Computed values

formula; symmetry; method; photon energy hν at the 1 per micron onset of direct absorption [eV]; computed offset of the absorption onset above the band gap [eV]; photon energy hν at the 10 per micron onset of direct absorption [eV]; direct-transition absorption coefficient α(589 nm) [per μm]; ideal solar conversion efficiency of a 0.5 micron thick PV cell without phonon-assisted absorption [%]
Ba7BrClF12; P-6; r2SCAN shifted to the HSE06 gap; 7.25; 0.24; 8.43; 0.00; 0.0
bismuth zinc vanadium oxide BiZnVO5; P21/c, No. 14; r2SCAN shifted to the HSE06 gap; 4.31; 0.07; 4.37; 0.00; 0.0
cesium indium chloride Cs3InCl4; Cmcm, No. 63; r2SCAN+rVV10 shifted to the HSE06 gap; 4.19; 0.24; 4.27; 0.00; 0.0